DFT-r2SCAN gives IrCuF6 in C2/c a size of the spin moment per copper atom with spin-orbit interaction included of 0.74 Bohr magnetons.
r²SCAN+U predicts that Fr2RbFeF6 in Fm-3m has a size of the spin moment per iron atom with spin-orbit interaction included of 4.10 Bohr magnetons and a total spin magnetic moment with spin-orbit coupling of 5.00 μB per formula unit.
r²SCAN+rVV10 gives PuCaLiCl6 in P-31c a size of the spin moment per plutonium atom with spin-orbit interaction included of 4.55 Bohr magnetons and a total spin magnetic moment with spin-orbit coupling of 4.86 μB per formula unit.
r²SCAN+rVV10 gives NbFeTe5 in P21/m a size of the spin moment per iron atom with spin-orbit interaction included of 3.15 Bohr magnetons.
r²SCAN+rVV10 gives Ag2PbAuCl6 in P-1 a size of the spin moment per gold atom with spin-orbit interaction included of 0.40 Bohr magnetons.
DFT-r2SCAN gives Bi2RhSc6 in P-62m a size of the spin moment per rhodium atom with spin-orbit interaction included of 0.16 Bohr magnetons and a total spin magnetic moment with spin-orbit coupling of 3.28 μB per formula unit.
DFT-r2SCAN predicts that WCo3Ni4 in I4/mmm has a size of the spin moment per nickel atom with spin-orbit interaction included of 0.50 Bohr magnetons and a total spin magnetic moment with spin-orbit coupling of 6.51 μB per formula unit.
DFT-r2SCAN gives FePdAu in I4mm a size of the spin moment per iron atom with spin-orbit interaction included of 3.31 Bohr magnetons, a size of the spin moment per palladium atom with spin-orbit interaction included of 0.29 Bohr magnetons and a total spin magnetic moment with spin-orbit coupling of 3.54 μB per formula unit.
DFT-r2SCAN predicts that TlCuF5 in C2/c has a size of the spin moment per copper atom with spin-orbit interaction included of 0.77 Bohr magnetons.
DFT-r2SCAN gives IrFeY in Imma a size of the spin moment per yttrium atom with spin-orbit interaction included of 0.20 Bohr magnetons, a size of the spin moment per iron atom with spin-orbit interaction included of 2.91 Bohr magnetons, a size of the spin moment per iridium atom with spin-orbit interaction included of 0.32 Bohr magnetons and a total spin magnetic moment with spin-orbit coupling of 2.68 μB per formula unit.
r²SCAN+U+rVV10 predicts that CrTlGe2Br8 in P-3 has a size of the spin moment per chromium atom with spin-orbit interaction included of 2.88 Bohr magnetons and a total spin magnetic moment with spin-orbit coupling of 3.00 μB per formula unit.
DFT-r2SCAN gives Pt12PdNi6 in R-3 a size of the spin moment per nickel atom with spin-orbit interaction included of 1.00 Bohr magnetons, a size of the spin moment per palladium atom with spin-orbit interaction included of 0.15 Bohr magnetons, a size of the spin moment per platinum atom with spin-orbit interaction included of 0.29 Bohr magnetons and a total spin magnetic moment with spin-orbit coupling of 9.13 μB per formula unit.